formula, space group, functional, result
Mo4CoP, No. 97, PET-OMat-S (machine-learned potential), volume of the conventional unit cell 168.2 Å³; number of formula units Z 2; volume per atom 14.02 Å³
NaTi2Cl9, No. 176, r²SCAN+U+rVV10, volume of the conventional unit cell 595.2 Å³; number of atoms in the cell 24
Mo3NbS8, No. 187, PBEsol+D3(BJ)-ATM, volume of the conventional unit cell (Z = 1) 201.4 Å³; volume per atom 16.78 Å³
Hf11Al3B16, P-6m2, r²SCAN, volume of the conventional unit cell (30 atoms) 356.4 Å³
Sc3NiSi3, C2/m, r²SCAN, volume of the conventional unit cell (Z = 4) 466.8 Å³; volume per atom 16.67 Å³
zinc-blende CdS, No. 216, PET-OMat-S+D3(BJ) (machine-learned potential), volume of the conventional unit cell (8 atoms) 201.5 Å³; volume per atom 25.19 Å³
Mn2WSe4, No. 1, r²SCAN, volume of the conventional unit cell 307.2 Å³; number of atoms in the cell 14
K2Li2SrP2, No. 166, r²SCAN, "volume of the conventional unit cell (hexagonal axes, Z = 3) 642.8 Å³"
BaCrO4, No. 63, r²SCAN, volume of the conventional unit cell 431.3 Å³; number of formula units Z 4; volume per atom 17.97 Å³
CuPt3O4, Pm-3n, r²SCAN, volume of the conventional unit cell 184.6 Å³; number of atoms in the cell 16
Al5NAs2Sb2, R3m, r²SCAN, volume of the conventional unit cell (hexagonal axes) 681.8 Å³; number of formula units Z 3
L12 AlCo3, -, EAM (force field), volume of the conventional unit cell (4 atoms) 39.19 Å³
YInN2, No. 123, r²SCAN, volume of the conventional unit cell (4 atoms) 55.16 Å³; volume per atom 13.79 Å³
Sc2Y, No. 191, vdW-DF-cx, volume of the conventional unit cell (3 atoms) 77.82 Å³; volume per atom 25.94 Å³
InSnSeCl, Pmn21, rev-vdW-DF2, volume of the conventional unit cell (8 atoms) 223.0 Å³; volume per atom 27.88 Å³
NiSbS4, P2/m, PBEsol, volume of the conventional unit cell (Z = 1) 111.2 Å³
Zr2Ni3, No. 64, LDA, volume of the conventional unit cell 288.2 Å³; number of atoms in the cell 20
WMo3Se2Te6, No. 44, rVV10, volume of the conventional unit cell 609.3 Å³; number of atoms in the cell 24; volume per atom 25.39 Å³
Sn4S4Te3Se, P3m1, PET-MAD-S 1.6+D3(BJ) (machine-learned potential), volume of the conventional unit cell 322.5 Å³; number of atoms in the cell 12; volume per atom 26.87 Å³
Fe3Co2, No. 166, r²SCAN, "volume of the conventional unit cell (hexagonal axes, 15 atoms) 171.6 Å³"
NbNiOs, No. 62, r²SCAN, volume of the conventional unit cell (Z = 4) 169.4 Å³
Rb4Hf4Ge3O16, No. 160, r²SCANh, volume of the conventional unit cell (hexagonal axes) 1727 Å³; number of atoms in the cell 81
half-Heusler ZrPdSn, -, r²SCAN+rVV10, volume of the conventional unit cell (12 atoms) 254.4 Å³; volume per atom 21.20 Å³
TaVO5, Pnma, r²SCAN, volume of the conventional unit cell (28 atoms) 460.6 Å³